DFT results

When the strontium tin zirconium oxide SrSnZr$_{2}$O$_{6}$ in #146 (at a pressure of 4 GPa) is calculated with HSE, the theoretical smallest direct gap is 4.060 eV and the hole mass (harmonic mean over directions) is 2.084 m_e.